Crystal  Space group  Method  Result
Au4PdIn  C2/m  LDA  unit-cell volume (12 atoms) 201.9 Å³; volume per atom 16.82 Å³
SrMo3S4  P-1  r2SCAN+rVV10  unit-cell volume (Z = 2) 322.4 Å³
Ba3MnSb2O6  P-3m1  r2SCAN+U  unit-cell volume (Z = 1) 210.7 Å³
ZnCdSn6Te8  I4/mmm  PET-MAD-S 1.6 (machine-learned potential)  unit-cell volume 987.3 Å³; number of formula units Z 2; volume per atom 30.85 Å³